Task: estimate the full matrix elements in PBEsol, on HSE06's bands result for Si$_{2}$BP in No. 122.
Answer: mobility of electrons from a full-matrix-element calculation 1000 cm²/(V s)

Q: What does full matrix elements in PBEsol, on HSE06's bands give for InSiO$_{3}$ in No. 162?
A: The mobility of electrons from a full-matrix-element calculation is 170 cm²/(V s).